First-principles data

YBiO4 (yttrium bismuth oxide) in P2/c, (001) facet, thickness t = 5.4 Å; DFT-PBEsol; E_vac − E_CBM: 5.83 eV